Q: What does Boltzmann equation in r2SCAN+U give for orthorhombic perovskite sodium manganese trifluoride (temperature: 300)?
A: The average frequency-normalised phonon broadening at 300 K from r2SCAN+U Boltzmann transport calculations is 16.7 %.